First-principles data

the tetragonal Ba2PbO4(001)/cubic SrZrO3(100) heterointerface was studied in r2SCAN+rVV10 with HSE06 band edges, where its valence band offset of Ba2PbO4 with respect to SrZrO3 equals -0.0993 eV and its conduction band offset of Ba2PbO4 with respect to SrZrO3 equals -2.54 eV.
P-4m2 Si3Ge(112) [diamond structure (110)] on Fm-3m PrN(100) was studied in r2SCAN+rVV10 with HSE06 band edges (remark: 4f levels left out), where its valence band offset of Si3Ge with respect to PrN equals 0.51 eV and its conduction band offset of Si3Ge with respect to PrN equals 0.92 eV.
the rhombohedral KErTe2(0001)/rhombohedral RbTmO2(10-14) heterointerface was studied in r2SCAN+rVV10 with HSE06 band edges (remark: 4f levels left out), where its valence band offset of KErTe2 with respect to RbTmO2 equals 2.23 eV and its conduction band offset of KErTe2 with respect to RbTmO2 equals -1.24 eV.
I-42d AgAlSe2(101) on I-42d CdGeAs2(101), fit 2 was studied in r2SCAN+rVV10 with HSE06 band edges (remark: this method missed its lab check), where its valence band offset of AgAlSe2 with respect to CdGeAs2 equals -1.51 eV and its conduction band offset of AgAlSe2 with respect to CdGeAs2 equals 0.35 eV.